Computed values

We ran r2SCAN on ZrIrSi (zirconium iridium silicide) (P-62m, no. 189) and found that its ε_2^inter(3 eV) is 18 and its ε_2^inter(5 eV) is 11. We ran r2SCAN with HSE06 band edges on interstitial H in SbO(AsO4) (P2_12_12_1, no. 19) (in the growth that favours it most) (remark: further charges may be stable) and found that its formation energy ΔE_f with the Fermi level at the center of the bandgap is -0.48 eV. We ran vdW-DF3-opt2 on lead diselenide (PbSe2) (I4/mcm, no. 140) (+1.5% biaxial strain in the (001) plane) (remark: without LO-TO splitting) and found that its highest-frequency Γ mode without LO–TO splitting is 249 cm⁻¹. We ran r2SCAN on LaTa2Ir2 intermetallic (I4/mmm, no. 139) and found that its incompressibility is 160 GPa. When NbPd2Ge3 (Pmc21) is calculated with r2SCAN, the unscreened plasma energy of the conduction electrons is 3.64 eV, the smallest eigenvalue of the unscreened plasma frequency tensor is 2.29 eV, the lowest plasmon excitation energy is 18.47 eV, the fraction of incident sunlight absorbed by an opaque specimen is 45 %, the daylight transmittance of a 10 nm film is 23 % and the width of the photon-energy range with hyperbolic dispersion is 0.00 eV. We ran LDA on zircon-type yttrium chromate(V) and found that its formation enthalpy is -2.92 eV per atom. When a N atom occupying an O lattice site in dithorium oxide phosphate (Th2O(PO4)2) (Cmce, no. 64) (site 16g at 0.17 0.18 0.42, in the growth that favours it most) is calculated with r2SCAN with HSE06 band edges, the formation energy ΔE_f with the Fermi level at the center of the bandgap is 1.44 eV. When Cu2FeBr4 (copper iron bromide) (I-42m, no. 121) is calculated with PBEsol, the average volume per atom is 24.3 Å³ per atom.